Within r2SCAN, orthorhombic distrontium germanide is found to have a lattice thermal conductivity along a at 300 K by the Boltzmann equation in r2SCAN of 1.17 W/(m K), a lattice thermal conductivity along b at 300 K by the Boltzmann equation in r2SCAN of 1.23 W/(m K), a lattice thermal conductivity along c at 300 K by the Boltzmann equation in r2SCAN of 1.26 W/(m K), a free path beyond which half of the heat is carried at 300 K by the Boltzmann equation in r2SCAN of 10.5 nm, a mean lattice thermal conductivity with one isotope of each element at 300 K by the Boltzmann equation in r2SCAN of 1.23 W/(m K) and a share of the heat-carrying phonons' scattering that is by four-phonon collisions at 300 K by the Boltzmann equation in r2SCAN of 9.0 %.
Within r2SCAN+rVV10, KNaRuBr6 [P312, trigonal] is found to have a volume of 32.2 Å³/atom.